Computed values

[r²SCAN+rVV10] monoclinic Y6SbP2Te3 (C2/m): elastic constant (C46) = -9.6 GPa
[r2SCAN meta-GGA] Hf2Zr3Co2 (C2/m): elastic constant (C46) = 0.2 GPa